Computed values

When In₂S₂Te (#71) (at the lattice parameters of Lu₂S₂Te) is calculated with PBEsol+D3(BJ), the mean density of states in a window of roughly ±0.2 eV centred on EF is 0.261 states/eV per atom. We ran LDA on Ru₂IrAg (#47) and found that its mean density of states in a window of roughly ±0.2 eV centred on EF is 1.094 states/eV per atom and its average Fermi velocity is 3.630 10⁵ m/s. We ran r²SCAN on CrCu3 (Pmmn) (+2% biaxial strain in the (001) plane, other dimensions held) and found that its mean density of states in a window of roughly ±0.2 eV centred on EF is 0.433 states/eV per atom and its largest local spin magnetic moment μ_spin is 3.669 Bohr magnetons. We ran HSE on LaZrN₂ (#166) (biaxially strained by +2.25% in the (0001) plane) and found that its mean density of states in a window of roughly ±0.2 eV centred on EF is 0.220 states/eV per atom and its average Fermi velocity is 8.897 10⁵ m/s. When MgZnIn (#187) is calculated with r²SCAN, the mean density of states in a window of roughly ±0.2 eV centred on EF is 0.330 states/eV per atom and the average Fermi velocity is 12.52 10⁵ m/s. We ran GGA-PBEsol on ZrMo₅Ge₂ (#115) and found that its mean density of states in a window of roughly ±0.2 eV centred on EF is 0.474 states/eV per atom, its Hill shear modulus is 116.5 GPa, its aggregate Young's modulus Y (VRH) is 298.4 GPa, its elastic stiffness constant C11 is 428.6 GPa, its elastic stiffness constant C12 is 130.1 GPa and its elastic stiffness constant C13 is 134.5 GPa. We ran GGA-PBEsol on Au₃Li (#221) and found that its mean density of states in a window of roughly ±0.2 eV centred on EF is 0.310 states/eV per atom, its average Fermi velocity is 7.318 10⁵ m/s, its ħω_p (directional average) is 6.120 eV and its bulk resistivity × MFP, directional mean is 13.05 10⁻¹⁶ Ω m². When Ba₄PtP (#10) (biaxially strained by +1% in the (010) plane) is calculated with HSE, the mean density of states in a window of roughly ±0.2 eV centred on EF is 0.528 states/eV per atom.